compound  case  method  remark  result
amorphous SiO₂  substitutional F on the O site (F_O)  hybrid DFT (HSE06)  this method missed its lab check; a learned potential made the glass; HSE06 spreads holes too much in silica  standard deviation over sites of the vertical charge transition level above the VBM, charge 0 to +1 0.19 eV; standard deviation over sites of the vertical charge transition level above the VBM, charge 0 to -1 0.16 eV; standard deviation over sites of the vertical charge transition level above the VBM, charge -1 to 0 0.97 eV
amorphous Al₂HfO₅  substitutional Y on the Hf site (Y_Hf)  hybrid DFT (HSE06)  this method missed its lab check; a learned potential made the glass  standard deviation over sites of the vertical charge transition level above the VBM, charge 0 to -1 0.31 eV
amorphous HfO₂  substitutional Se on the O site (Se_O)  hybrid DFT (HSE06)  this method missed its lab check; a learned potential made the glass  standard deviation over sites of the vertical charge transition level above the VBM, charge +2 to +1 0.30 eV; standard deviation over sites of the vertical charge transition level above the VBM, charge +1 to +2 0.27 eV; standard deviation over sites of the vertical charge transition level above the VBM, charge +1 to 0 0.24 eV; standard deviation over sites of the vertical charge transition level above the VBM, charge 0 to +1 0.21 eV; standard deviation over sites of the vertical charge transition level above the VBM, charge -1 to 0 0.55 eV
amorphous SiN₁.₃₃₃  substitutional Ag on the Si site (Ag_Si)  hybrid DFT (HSE06)  this method missed its lab check in oxides; a learned potential made the glass  standard deviation over sites of the vertical charge transition level above the VBM, charge 0 to -1 0.49 eV; standard deviation over sites of the vertical charge transition level above the VBM, charge -1 to -2 0.16 eV; standard deviation over sites of the vertical charge transition level above the VBM, charge -2 to -3 0.37 eV; standard deviation over sites of the vertical charge transition level above the VBM, charge -3 to -2 0.20 eV
amorphous GeO₂  O self-interstitial (Oᵢ)  hybrid DFT (HSE06)  this method missed its lab check; a learned potential made the glass  standard deviation over sites of the vertical charge transition level above the VBM, charge +1 to 0 0.80 eV; standard deviation over sites of the vertical charge transition level above the VBM, charge -1 to 0 0.28 eV; standard deviation over sites of the vertical charge transition level above the VBM, charge -2 to -1 0.23 eV
amorphous Al2O3  H on O's site  hybrid DFT (HSE06)  this method missed its lab check; a learned potential made the glass; only 2 of 6 sites gave a value  standard deviation over sites of the vertical charge transition level above the VBM, charge 0 to -1 0.35 eV